Simulation summary

Within r2SCAN+rVV10, LiAgThTe3 in Cmcm is found to have an energy above hull of 45 meV/atom, a cohesive energy of 4.10 eV/atom, a density of 6.71 g/cm³ and a formation energy with spin-orbit coupling of -0.988 eV/atom.